Computed values

r²SCAN run on SrCa₂LaPt in P4/mmm finished: lanthanum 5d occupation number per atom = 2.6, normalized first moment of the occupied La 5d projected density of states about E_F = -1.58 eV, lanthanum 4f occupation number per atom = 0.2, normalized first moment of the occupied La 4f projected density of states about E_F = -2.41 eV, platinum 5d occupation number per atom = 9.2, normalized first moment of the occupied Pt 5d projected density of states about E_F = -3.60 eV
r²SCAN+U+rVV10 run on In4CrCl6 in P4/mnc finished: indium 5s occupation number per atom = 1.8, mean energy of the filled indium 5s states measured from the valence band edge = -2.93 eV, indium 5p occupation number per atom = 0.9, chromium 3d occupation number per atom = 4.6, mean energy of the filled chromium 3d states measured from the valence band edge = -2.08 eV, chlorine 3p occupation number per atom = 5.4
r²SCAN+rVV10 run on LiSrBrCl₂ in P2₁/m finished: bromine 4p occupation number per atom = 5.8, mean energy of the filled bromine 4p states measured from the valence band edge = -0.91 eV, chlorine 3p occupation number per atom = 5.8, mean energy of the filled chlorine 3p states measured from the valence band edge = -1.32 eV
r²SCAN run on Bi₂B₈O₁₅ (bismuth octaborate) in P-1 finished: bismuth 6s occupation number per atom = 1.8, mean energy of the filled bismuth 6s states measured from the valence band edge = -7.84 eV, bismuth 6p occupation number per atom = 1.3, mean energy of the filled bismuth 6p states measured from the valence band edge = -3.44 eV, boron 2p occupation number per atom = 1.1, mean energy of the filled boron 2p states measured from the valence band edge = -5.63 eV
r²SCAN run on Hf₂CuAs in P2₁/m finished: arsenic 4p occupation number per atom = 3.8, normalized first moment of the occupied As 4p projected density of states about E_F = -4.53 eV
r²SCAN run on Y3Mg2AgAu3 in Amm2 finished: yttrium 4d occupation number per atom = 2.2, normalized first moment of the occupied Y 4d projected density of states about E_F = -2.19 eV, silver 4d occupation number per atom = 9.8, normalized first moment of the occupied Ag 4d projected density of states about E_F = -4.94 eV, gold 5d occupation number per atom = 9.6, normalized first moment of the occupied Au 5d projected density of states about E_F = -5.16 eV
r²SCAN run on MnRhIrAl in F-43m finished: aluminum 3p occupation number per atom = 2.3, normalized first moment of the occupied Al 3p projected density of states about E_F = -4.19 eV
r²SCAN run on URuGa in P-62m finished: uranium 6d occupation number per atom = 2.8, normalized first moment of the occupied U 6d projected density of states about E_F = -2.69 eV, uranium 5f occupation number per atom = 2.8, normalized first moment of the occupied U 5f projected density of states about E_F = -0.89 eV, ruthenium 4d occupation number per atom = 7.2, normalized first moment of the occupied Ru 4d projected density of states about E_F = -2.41 eV